| crystal | space group | method | reflectance at a wavelength of 450 nm [%] | reflectance at a wavelength of 550 nm [%] | reflectance at a wavelength of 633 nm [%] | reflectance at a wavelength of 650 nm [%] |
|---|---|---|---|---|---|---|
| tetragonal Y$_{2}$Rh$_{5}$InAl$_{2}$ | P4/mbm, tetragonal | DFT (r2SCAN) | 44 | 56 | 60 | 61 |
| BaAlBi2 | P4/nmm | r²SCAN+rVV10 | 40 | 38 | 35 | 35 |
| La2MgIr4Ga3 | P-4m2 | DFT (r2SCAN) | 57 | 51 | 52 | 52 |
| monoclinic SrMg$_{3}$Pt | P2$_{1}$/m, monoclinic | DFT (r2SCAN) | 63 | 68 | 71 | 71 |
| tetragonal Sc$_{2}$RuPt$_{3}$Si$_{4}$ | P$\bar{4}$m2, tetragonal | DFT (r2SCAN) | 47 | 51 | 51 | 51 |
| cubic ZrFeNiAl | F$\bar{4}$3m, cubic | DFT (r2SCAN) | 44 | 47 | 49 | 50 |
| orthorhombic La$_{6}$Ag$_{5}$In | Cmmm, orthorhombic | DFT (r2SCAN) | 48 | 52 | 55 | 56 |
| orthorhombic BaCu$_{3}$Ga$_{2}$ | Cmcm, orthorhombic | DFT (r2SCAN) | 50 | 54 | 57 | 58 |
| cubic Ba$_{2}$SrSbO$_{6}$ | Fm$\bar{3}$m, cubic | DFT (r2SCAN) | 8 | 7 | 5 | 6 |
| trigonal LaBi$_{2}$O$_{6}$ | P$\bar{3}$1m, trigonal | DFT (r2SCAN) | 18 | 16 | 13 | 13 |
| tetragonal RuIr$_{6}$Cu | P4/mmm, tetragonal | DFT (r2SCAN) | 75 | 76 | 78 | 79 |
| monoclinic CaMg$_{3}$Rh | P2$_{1}$/m, monoclinic | DFT (r2SCAN) | 62 | 63 | 70 | 71 |
| tetragonal Rh$_{4}$AgZnGa$_{2}$ | P4/mmm, tetragonal | DFT (r2SCAN) | 51 | 53 | 53 | 53 |
| tetragonal Ca$_{2}$Rh$_{4}$SnSb$_{3}$ | P$\bar{4}$m2, tetragonal | DFT (r2SCAN) | 39 | 48 | 57 | 58 |
| BaZn2Sn2 | P4/nmm | DFT (r2SCAN) | 59 | 56 | 52 | 51 |
| Ti2MoIr | P4/mmm | DFT (r2SCAN) | 57 | 60 | 63 | 64 |